Compound & Symmetry & Theory & Remark & Result \\
\hline
I4/mcm Ni2B(110) on Fd-3m Ge(111) & - & r2SCAN+rVV10 with HSE06 band edges & this method failed a lab check: a barrier's change between two metals on one substrate & electron barrier 0.28 eV; hole barrier 0.39 eV \\
Ba₃MgGe₂ & Ibam, no. 72 & DFT (r2SCAN) & - & elastic constant (C11) 40.4 GPa; elastic constant (C12) 21.8 GPa; elastic constant (C13) 8.1 GPa; elastic constant (C22) 45.9 GPa; elastic constant (C23) 22.2 GPa; elastic constant (C33) 46.7 GPa \\